Simulation summary

BaSr2Hf3O9 [P4/mmm, No. 123] was studied in MACE-MPA-0 (machine-learned potential), where its volume of the conventional unit cell equals 216.3 Å³ and its number of atoms in the cell equals 15. Within PET-OMat-S+D3(BJ) (machine-learned potential), Mg3P2 [P-3m1] is found to have a volume of the conventional unit cell of 93.63 Å³, a number of formula units Z of 1 and a volume per atom of 18.73 Å³.